formula  space group  system  functional  remark  result
AlB2-type MgB2  -  mobile electrons  HSE06+SOC  -  thermoelectric power (TEP) at 600 K with doping of 1e+18 per cubic centimetre 5 uV/K; thermoelectric power (TEP) at 600 K with doping of 1e+19 per cubic centimetre 5 uV/K; thermoelectric power (TEP) at 600 K with doping of 1e+20 per cubic centimetre 5 uV/K; thermoelectric power (TEP) at 600 K with doping of 1e+21 per cubic centimetre 6 uV/K
Sr3P4O13  P-1  p-type carriers  r²SCAN+SOC  The holes are so heavy that they may hop rather than move in bands, which the calculation assumes  thermoelectric power (TEP) at 600 K with doping of 1e+18 per cubic centimetre 748 uV/K; thermoelectric power (TEP) at 600 K with doping of 1e+19 per cubic centimetre 549 uV/K; thermoelectric power (TEP) at 600 K with doping of 1e+20 per cubic centimetre 350 uV/K; thermoelectric power (TEP) at 600 K with doping of 1e+21 per cubic centimetre 146 uV/K
double perovskite Ba2InTaO6  -  mobile electrons  r²SCAN+SOC  -  thermoelectric power (TEP) at 600 K with doping of 1e+18 per cubic centimetre -843 uV/K; thermoelectric power (TEP) at 600 K with doping of 1e+19 per cubic centimetre -644 uV/K; thermoelectric power (TEP) at 600 K with doping of 1e+20 per cubic centimetre -446 uV/K; thermoelectric power (TEP) at 600 K with doping of 1e+21 per cubic centimetre -248 uV/K
InGa2N3  Cmc21  mobile electrons  r²SCAN+SOC  -  thermoelectric power (TEP) at 600 K with doping of 1e+18 per cubic centimetre -332 uV/K; thermoelectric power (TEP) at 600 K with doping of 1e+19 per cubic centimetre -153 uV/K; thermoelectric power (TEP) at 600 K with doping of 1e+20 per cubic centimetre -48 uV/K
ZrMo2O8  C2/m  electrons  r²SCAN+SOC  -  thermoelectric power (TEP) at 600 K with doping of 1e+18 per cubic centimetre -648 uV/K; thermoelectric power (TEP) at 600 K with doping of 1e+19 per cubic centimetre -451 uV/K; thermoelectric power (TEP) at 600 K with doping of 1e+20 per cubic centimetre -262 uV/K; thermoelectric power (TEP) at 600 K with doping of 1e+21 per cubic centimetre -118 uV/K
Ge3Sb4O12  I-43d  p-type carriers  HSE06+SOC  -  thermoelectric power (TEP) at 600 K with doping of 1e+18 per cubic centimetre 735 uV/K; thermoelectric power (TEP) at 600 K with doping of 1e+19 per cubic centimetre 536 uV/K; thermoelectric power (TEP) at 600 K with doping of 1e+20 per cubic centimetre 338 uV/K; thermoelectric power (TEP) at 600 K with doping of 1e+21 per cubic centimetre 138 uV/K
AgCuZnSnTe4  I-4  electrons  r²SCAN+SOC  The undoped crystal's own electrons and holes change the coefficient by 10 μV/K or more up to 10¹⁹ per cm³ at 300 K, up to 10²⁰ at 600 K and up to 10²⁰ at 900 K, and the second set's often at heavier doping and lower temperature too. Those values hang on the overlap, and on giving electrons and holes the same relaxation time. r2SCAN can close a real gap. HSE06 gives these bands a gap of 0.24 eV  thermoelectric power (TEP) at 600 K with doping of 1e+18 per cubic centimetre -26 uV/K; thermoelectric power (TEP) at 600 K with doping of 1e+19 per cubic centimetre -34 uV/K; thermoelectric power (TEP) at 600 K with doping of 1e+20 per cubic centimetre -77 uV/K; thermoelectric power (TEP) at 600 K with doping of 1e+21 per cubic centimetre -48 uV/K
ErAgSn  P63mc  mobile electrons  r²SCAN+SOC  The undoped crystal's own electrons and holes change the coefficient by 10 μV/K or more up to 10²¹ per cm³ at 300 K, up to 10²¹ at 600 K and up to 10²¹ at 900 K, and the second set's often at heavier doping and lower temperature too. Those values hang on the overlap, and on giving electrons and holes the same relaxation time. r2SCAN can close a real gap. In the DFT code and without spin-orbit coupling, HSE06 gives these bands no gap  thermoelectric power (TEP) at 600 K with doping of 1e+18 per cubic centimetre -25 uV/K; thermoelectric power (TEP) at 600 K with doping of 1e+19 per cubic centimetre -25 uV/K; thermoelectric power (TEP) at 600 K with doping of 1e+20 per cubic centimetre -26 uV/K; thermoelectric power (TEP) at 600 K with doping of 1e+21 per cubic centimetre -25 uV/K
TiMo2Se4S2  P3m1  p-type carriers  HSE06+SOC  -  thermoelectric power (TEP) at 600 K with doping of 1e+18 per cubic centimetre 0 uV/K; thermoelectric power (TEP) at 600 K with doping of 1e+19 per cubic centimetre 7 uV/K; thermoelectric power (TEP) at 600 K with doping of 1e+20 per cubic centimetre 67 uV/K; thermoelectric power (TEP) at 600 K with doping of 1e+21 per cubic centimetre 73 uV/K
Fe2P-type BaI2  -  p-type carriers  r²SCAN+SOC  -  thermoelectric power (TEP) at 600 K with doping of 1e+18 per cubic centimetre 689 uV/K; thermoelectric power (TEP) at 600 K with doping of 1e+19 per cubic centimetre 491 uV/K; thermoelectric power (TEP) at 600 K with doping of 1e+20 per cubic centimetre 294 uV/K; thermoelectric power (TEP) at 600 K with doping of 1e+21 per cubic centimetre 107 uV/K
SrMgGe2O6  C2/c  electrons  HSE06+SOC  -  thermoelectric power (TEP) at 600 K with doping of 1e+18 per cubic centimetre -463 uV/K; thermoelectric power (TEP) at 600 K with doping of 1e+19 per cubic centimetre -269 uV/K; thermoelectric power (TEP) at 600 K with doping of 1e+20 per cubic centimetre -103 uV/K
C4H14Li2O12P4  C2/c  mobile electrons  r²SCAN+SOC  -  thermoelectric power (TEP) at 600 K with doping of 1e+18 per cubic centimetre -543 uV/K; thermoelectric power (TEP) at 600 K with doping of 1e+19 per cubic centimetre -346 uV/K; thermoelectric power (TEP) at 600 K with doping of 1e+20 per cubic centimetre -163 uV/K; thermoelectric power (TEP) at 600 K with doping of 1e+21 per cubic centimetre -36 uV/K